{"formula": "cubic Ga2 Ir1 Rh1", "sg": "Fm-3m", "xc": "DFT-r2SCAN", "cell volume V [Å³]": 219.5, "number of atoms in the cell": 16, "volume per atom [Å³]": 13.72}
{"formula": "Li2GeN2", "sg": "I4/mmm", "xc": "AM05", "cell volume V (10 atoms) [Å³]": 151.1}